First-principles data

According to DFT-r2SCAN, monoclinic GaScO$_{3}$ in C2/c, #15 has a temperature derivative of the valence band maximum energy at room temperature without thermal expansion of 0.41 meV/K, a VBM ZPR (fixed lattice) of 306 meV and a phonon-induced shift of the valence band top at room temperature in a fixed cell of 367 meV.

According to DFT-r2SCAN, BeCdSn₂P₄ in I4̄ has a temperature derivative of the valence band maximum energy at room temperature without thermal expansion of 0.11 meV/K, a VBM ZPR (fixed lattice) of 24 meV and a phonon-induced shift of the valence band top at room temperature in a fixed cell of 45 meV.

At the DFT-r2SCAN level, monoclinic TiGe$_{2}$O$_{6}$ in C2/c, #15 shows a conduction band edge slope dE_c/dT at room temperature with fixed lattice parameters of -0.34 meV/K, a zero-point renormalization of the conduction band minimum at fixed lattice parameters of -293 meV and a fixed-lattice ΔE$_{CBM}$(300 K) of -347 meV.

According to DFT-r2SCAN, Mg6SeS5 in C2/m has a temperature derivative of the valence band maximum energy at room temperature without thermal expansion of 0.31 meV/K, a VBM ZPR (fixed lattice) of 129 meV and a phonon-induced shift of the valence band top at room temperature in a fixed cell of 181 meV.

According to DFT-r2SCAN, triclinic Al$_{2}$Fe$_{3}$Si$_{3}$ in P$\bar{1}$, #2 has a conduction band edge slope dE_c/dT at room temperature with fixed lattice parameters of -0.16 meV/K, a zero-point renormalization of the conduction band minimum at fixed lattice parameters of -48 meV and a fixed-lattice ΔE$_{CBM}$(300 K) of -74 meV.

At the DFT-r2SCAN level, chalcopyrite SnMgAs$_{2}$ shows a conduction band edge slope dE_c/dT at room temperature with fixed lattice parameters of -0.17 meV/K, a zero-point renormalization of the conduction band minimum at fixed lattice parameters of -18 meV and a fixed-lattice ΔE$_{CBM}$(300 K) of -57 meV.

At the DFT-r2SCAN level, Ag2MgSnS4 in I-4 shows a conduction band edge slope dE_c/dT at room temperature with fixed lattice parameters of -0.21 meV/K, a zero-point renormalization of the conduction band minimum at fixed lattice parameters of -45 meV and a fixed-lattice ΔE$_{CBM}$(300 K) of -86 meV.

At the DFT-r2SCAN level, triclinic ordered Hf$_{0.875}$Ti$_{0.125}$O$_{2}$ in P1, #1 shows a conduction band edge slope dE_c/dT at room temperature with fixed lattice parameters of -0.22 meV/K, a zero-point renormalization of the conduction band minimum at fixed lattice parameters of -584 meV and a fixed-lattice ΔE$_{CBM}$(300 K) of -642 meV.

According to DFT-r2SCAN, cubic ordered AlSb$_{0.75}$As$_{0.25}$ in P$\bar{4}$3m, #215 has a conduction band edge slope dE_c/dT at room temperature with fixed lattice parameters of -0.14 meV/K, a zero-point renormalization of the conduction band minimum at fixed lattice parameters of -19 meV and a fixed-lattice ΔE$_{CBM}$(300 K) of -50 meV.

At the DFT-r2SCAN level, beta-TiAl$_{2}$O$_{5}$ in Cmcm, #63 shows a conduction band edge slope dE_c/dT at room temperature with fixed lattice parameters of -0.15 meV/K, a zero-point renormalization of the conduction band minimum at fixed lattice parameters of -343 meV and a fixed-lattice ΔE$_{CBM}$(300 K) of -356 meV.

According to DFT-r2SCAN, cubic In$_{2}$ZnS$_{4}$ has a conduction band edge slope dE_c/dT at room temperature with fixed lattice parameters of -0.15 meV/K, a zero-point renormalization of the conduction band minimum at fixed lattice parameters of -44 meV and a fixed-lattice ΔE$_{CBM}$(300 K) of -74 meV.

According to DFT-r2SCAN, monoclinic CdCu$_{2}$SiTeS$_{3}$ in Cm, #8 has a temperature derivative of the valence band maximum energy at room temperature without thermal expansion of 0.12 meV/K, a VBM ZPR (fixed lattice) of 31 meV and a phonon-induced shift of the valence band top at room temperature in a fixed cell of 57 meV.